[hybrid DFT (HSE06)] rhombohedral Zn2InSbO6 (#146): unit cell volume (hexagonal axes) = 339.6 Å³, number of atoms in the cell = 30
[DFT (r2SCAN)] orthorhombic VFeB3 (#63): volume of the conventional unit cell (20 atoms) = 156.6 Å³
[r²SCAN-L] rhombohedral caesium germanium bromide (#160): cell volume V (hexagonal axes) = 545.2 Å³, number of formula units Z = 3, volume per atom = 36.35 Å³
[DFT (r2SCAN)] rhombohedral Ti4Ta3Hg2B12 (#166): volume of the unit cell (hexagonal axes) = 648.3 Å³, number of formula units Z = 3
[DFT-PBEsol] Zr2Nb3Al (P63/mmc): volume of the conventional unit cell (Z = 2) = 228.5 Å³, volume per atom = 19.04 Å³
[DFT (r2SCAN)] monoclinic ZrSi2O6 (#12): unit-cell volume = 175.6 Å³, number of atoms in the cell = 18
[PET-MAD-S 1.6 (machine-learned potential)] PbMg4SeTe4 (R3m): unit cell volume (hexagonal axes, 30 atoms) = 1032 Å³
[PET-OMat-S (machine-learned potential)] triclinic Ta8MnMo (#2): unit cell volume (10 atoms) = 172.8 Å³, volume per atom = 17.28 Å³
[DFT-PBEsol] rhombohedral Ti2Co3Cu2 (#160): unit cell volume (hexagonal axes, Z = 3) = 252.6 Å³, volume per atom = 12.03 Å³
[hybrid DFT (HSE06)] RbNa2OCl (P4/mbm): volume of the conventional unit cell (10 atoms) = 233.4 Å³, volume per atom = 23.34 Å³
[DFT (r2SCAN)] Zn2In2Sn (P4/mbm): conventional cell volume (10 atoms) = 221.0 Å³
[r²SCAN+U] monoclinic Li7Mn2O9 (#8): cell volume V (36 atoms) = 293.0 Å³
[DFT (r2SCAN)] monteponite (cadmium(II) oxide): unit cell volume (Z = 4) = 104.2 Å³
[PET-OMATPES (a learned potential that was trained on r²SCAN), at its own relaxed structure and not DFT's] γ′-trinickel aluminide (#221): volume of the conventional unit cell = 43.76 Å³, number of formula units Z = 1
[r²SCAN+rVV10] cubic Ag3VTe4 (#215): volume of the unit cell = 252.1 Å³, number of atoms in the cell = 8, volume per atom = 31.51 Å³
[DFT (LDA)] cubic MgNiPtZn (#216): unit-cell volume = 209.2 Å³, number of atoms in the cell = 16
[DFT (r2SCAN)] trigonal Tb11CdAuGe11O42 (#164): unit cell volume (Z = 1) = 746.5 Å³
[DFT-PBE] trigonal Cs2CoNiCl6 (#164): cell volume V (10 atoms) = 282.3 Å³
[DFT (r2SCAN)] CuInO (P4/nmm): unit cell volume (6 atoms) = 78.78 Å³, volume per atom = 13.13 Å³
[DFT-PBE] full-Heusler Co2MnSi: unit cell volume (Z = 4) = 178.2 Å³
[DFT (LDA)] tetragonal Cu6Cr2O8BrCl (#99): unit cell volume = 210.5 Å³, number of atoms in the cell = 18, volume per atom = 11.70 Å³
[PBE+U] trigonal Li4V5O12 (#147): cell volume V (Z = 1) = 211.7 Å³, volume per atom = 10.08 Å³
[DFT-PBEsol] MgCdZnSe3 (Imm2): cell volume V (12 atoms) = 305.4 Å³
[OFR2] Hf2WCr2Mo (C2/m): unit cell volume = 192.8 Å³, number of atoms in the cell = 12
[r²SCAN+rVV10] orthorhombic K3Na2SnAs3 (#64): unit-cell volume = 2094 Å³, number of atoms in the cell = 72, volume per atom = 29.08 Å³
[PET-MAD-S 1.6 (machine-learned potential)] tetragonal HfSi5N8 (#82): unit cell volume (Z = 2) = 292.7 Å³
[DFT (r2SCAN)] orthorhombic CsWO2F3 (#74): unit cell volume (28 atoms) = 519.1 Å³
[DFT (r2SCAN)] tetragonal LaCuN (#131): unit cell volume (Z = 2) = 103.2 Å³, volume per atom = 17.20 Å³
[rev-vdW-DF2] orthorhombic W2S3Se (#44): cell volume = 447.7 Å³, number of atoms in the cell = 24
[DFT (r2SCAN)] CsCl-type MgAu: unit cell volume (2 atoms) = 34.87 Å³
[DFT-PBEsol] Cd2Mg2SSe3 (P3m1): unit-cell volume = 209.9 Å³, number of formula units Z = 1, volume per atom = 26.24 Å³
[DFT (r2SCAN)] tetragonal AgAlTe2 (silver aluminium telluride) (#115): volume of the conventional unit cell = 122.8 Å³, number of formula units Z = 1